Simulation summary

cubic RbBaRhH6 [F-43m] by r2SCAN → calculated direct band gap 3.26 eV